Calculations on MnAlGe (space group #38) with r²SCAN yield a ρλ product along the least favorable axis of 33.2 ×10⁻¹⁶ Ω m².